Computed values

Crystal; Theory; Remark; n-type Schottky barrier [eV]; p-type Schottky barrier [eV]
NbIr contact on β-Ga2O3(100); r2SCAN with HSE06 band edges; this method failed its lab check; 0.24; 3.95
hexagonal LaSeF(0001) contacted by hexagonal Hf(0001); r2SCAN+rVV10 with HSE06 band edges; this method failed a lab check: a barrier's change between two metals on one substrate; -0.0176; 2.47
orthorhombic InBr(010) contacted by rhombohedral Ti8C5(0001); r2SCAN+rVV10 with HSE06 band edges; this method failed a lab check: a barrier's change between two metals on one substrate; 0.71; 0.59
Pm-3m VRh3(110) on F-43m CdTe(110); r2SCAN+rVV10 with HSE06 band edges; this method failed a lab check: a barrier's change between two metals on one substrate; 0.336; 0.955